First-principles data

Formula; Space group; Functional; Lowest optical phonon at Γ (negative if imaginary) by a learned potential [cm⁻¹]; Highest phonon at Γ without the LO shift by a learned potential [cm⁻¹]; Lowest phonon among the waves that double the cell (negative if imaginary) by a learned potential [cm⁻¹]; Most imaginary phonon (negative, or 0 if there is none) by a learned potential [cm⁻¹]; Top of the phonon spectrum by a learned potential [cm⁻¹]
HfZr2TiPt4; Amm2; a learned potential, harmonic, on a structure that the potential relaxed and DFT didn't; 87; 219; -20; -20; 245